Crystal; Space group; Theory; Cell volume [Å³]; Number of formula units Z
B2 IrAl; -; hybrid DFT (HSE06); 26.56; 1
GeSi3; P3m1; SevenNet-l3i5 (machine-learned potential); 84.94; 1